The (0 1 2̄) surface plane of C₁₈H₁₀CuN₄O₄ in P1̄ (terminated by H (out of OH₂), with H, C, OH (out of OH₂) and NH beneath, from the bulk band edges) was studied in r2SCAN+rVV10, where its surface electron affinity equals 4.43 eV.

Within DFT (r2SCAN), the (1 1 0) surface plane of elpasolite InNaCs₂F₆ (terminated by 2 F, with Cs₂NaInF₂ beneath, from the bulk band edges) is found to have a surface electron affinity of 2.24 eV.

Within r2SCAN+rVV10, the (010) surface of Ge4Te3S in P2/c (ending in Te over Ge2S, from the bulk band edges) is found to have a surface electron affinity of 4.24 eV.

Within DFT (r2SCAN), the (30-1) surface of ZnBeSe2 in Cm (ending in Se over Zn2Be2Se3, from the bulk band edges) is found to have a surface electron affinity of 2.93 eV.

Within hybrid DFT (HSE06), the (10-17) surface of calcite-type ScBO3 in R-3c (ending in half a plane of ScO2 over BO, from the bulk band edges) is found to have a surface electron affinity of 1.99 eV.

The (11-1) surface of Cd2Si2AsP3 in C2 (ending in As over CdSi, from the bulk band edges) was studied in DFT (r2SCAN), where its surface electron affinity equals 3.92 eV.

Within SG4, the (0 1 0) surface plane of B₃NPAs in Cm (8.9 Å film) is found to have a surface electron affinity of 4.27 eV.

Within hybrid DFT (HSE06), the (0001) surface plane of RhCaF₆ in R3̄ (terminated by 3 F, with Rh beneath, from the bulk band edges) is found to have a surface electron affinity of 8.01 eV.